Calculated properties

orthorhombic NbCoSe₄ (space group Pmn2₁) by r2SCAN+rVV10 -> average partial charge on cobalt by Bader partitioning 0.45 e, average partial charge on niobium by Bader partitioning 1.67 e, average partial charge on selenium by Bader partitioning -0.53 e
orthorhombic SrVO₅SeF (space group Pbca), Ni substitutional on vanadium by r2SCAN with HSE06 band edges (remark: further charges may be stable) -> (−/2−) CTL above the VBM 3.22 eV, (−/2−) CTL below the CBM 1.27 eV, (2−/3−) CTL above the VBM 4.03 eV
tetragonal bismuth copper oxytelluride (space group P4/nmm) by r2SCAN -> G 22 GPa, Young's modulus E 60 GPa
Ba4AgGa5Se12 (space group P-4) by HSE06 -> mean atomic volume 28.6 Å3/atom
tetragonal Pt₈Ir (space group I4/mmm) by optPBE-vdW -> DOS within ~0.2 eV of EF 1.816 states/eV per atom
hexagonal In₄Mg₇ (space group P6̄m2) by r2SCAN -> width of the hyperbolic region 0.00 eV, mean ε2 over 800–2500 nm (interband only, no Drude term) 35
tetragonal FeRb₂SbF₆ (space group I4/mmm) by HSE06 -> calculated lowest direct bandgap 2.10 eV, calculated SOC-corrected band gap 2.06 eV
SrCa2PbTe4 (space group P2/m) by r2SCAN (remark: doubtful) -> conduction-band effective mass 0.40 m_e